Computed values

Q: What does r2SCAN+rVV10 give for tetragonal Bi2Sc2BaS in No. 123?
A: The colour CIELAB (L*) is 72, the colour CIELAB (a*) is -4, the colour CIELAB (b*) is -3 and the colour CIELAB (C*) is 5.

Task: estimate the r2SCAN+rVV10 result for rhombohedral YLa3Ba3Te8 in No. 166.
Answer: colour CIELAB (L*) 51, colour CIELAB (a*) 2, colour CIELAB (b*) -16 and colour CIELAB (C*) 16

Q: What does r2SCAN give for UNH in R-3m?
A: The colour CIELAB (L*) is 50, the colour CIELAB (a*) is 3, the colour CIELAB (b*) is -6 and the colour CIELAB (C*) is 7.

Q: What does r2SCAN give for tetragonal Ir9Hf2Sc in No. 123?
A: The colour CIELAB (L*) is 79, the colour CIELAB (a*) is 1, the colour CIELAB (b*) is 9 and the colour CIELAB (C*) is 9.

Q: What does r2SCAN give for cubic AlCuRh2 in No. 225?
A: The colour CIELAB (L*) is 79, the colour CIELAB (a*) is 0.00, the colour CIELAB (b*) is 2 and the colour CIELAB (C*) is 2.

Task: estimate the r2SCAN result for orthorhombic Zn4Au3Cu4 in No. 71.
Answer: colour CIELAB (L*) 90, colour CIELAB (a*) 0.00, colour CIELAB (b*) 24 and colour CIELAB (C*) 24

Task: estimate the r2SCAN result for tetragonal Al2CuRu in No. 123.
Answer: colour CIELAB (L*) 76, colour CIELAB (a*) -1, colour CIELAB (b*) 23 and colour CIELAB (C*) 23

Q: What does r2SCAN give for orthorhombic Zn4Cu4Sr3 in No. 71?
A: The colour CIELAB (L*) is 87, the colour CIELAB (a*) is -1, the colour CIELAB (b*) is 4 and the colour CIELAB (C*) is 4.

Task: estimate the r2SCAN result for orthorhombic ZnAu3Ag4 in No. 71.
Answer: colour CIELAB (L*) 95, colour CIELAB (a*) -3, colour CIELAB (b*) 17 and colour CIELAB (C*) 17

Q: What does r2SCAN+rVV10 give for monoclinic ordered La3PTe1.5Se0.5 in No. 12?
A: The colour CIELAB (L*) is 52, the colour CIELAB (a*) is -9, the colour CIELAB (b*) is -9 and the colour CIELAB (C*) is 13.

Task: estimate the r2SCAN result for TaNb2Ga2 in P4/mbm.
Answer: colour CIELAB (L*) 75, colour CIELAB (a*) 1, colour CIELAB (b*) 2 and colour CIELAB (C*) 2

Q: What does r2SCAN give for MgNiAl3 in Pnma?
A: The colour CIELAB (L*) is 85, the colour CIELAB (a*) is 1, the colour CIELAB (b*) is 2 and the colour CIELAB (C*) is 2.

Task: estimate the r2SCAN result for NaAg2Cd4 in I4/mmm.
Answer: colour CIELAB (L*) 90, colour CIELAB (a*) 2, colour CIELAB (b*) 0.00 and colour CIELAB (C*) 2

Q: What does r2SCAN give for tetragonal GaRu5Hf2B2 in No. 127?
A: The colour CIELAB (L*) is 72, the colour CIELAB (a*) is 1, the colour CIELAB (b*) is -3 and the colour CIELAB (C*) is 3.

Q: What does r2SCAN give for hexagonal Zn6Pt4Ba in No. 187?
A: The colour CIELAB (L*) is 85, the colour CIELAB (a*) is 2, the colour CIELAB (b*) is 4 and the colour CIELAB (C*) is 5.

Q: What does r2SCAN+rVV10 give for orthorhombic AgBaAs2 in No. 63?
A: The colour CIELAB (L*) is 66, the colour CIELAB (a*) is 5, the colour CIELAB (b*) is 3 and the colour CIELAB (C*) is 6.